First-principles data

Task: estimate the DFT-r2SCAN result for strontianite (SrCO3) in Pnma.
Answer: net magnetization 0.0 μB/atom

Q: What does DFT-r2SCAN give for DyBi2O4Br in P4/mmm (600 K)?
A: The lattice component of thermal conductivity (κ_l) is 3.3 W/(m K), the phonon thermal conductivity of the isotopically pure crystal is 3.3 W/(m K), the phonon thermal conductivity κ_ph in grains of size 100 nm is 2.7 W/(m K), the lattice component of thermal diffusivity is 1.4 mm²/s, the isochoric heat capacity per unit volume is 2.28 MJ/(m³ K) and the heat-capacity-weighted anharmonic phonon linewidth as a percentage of frequency is 6.3.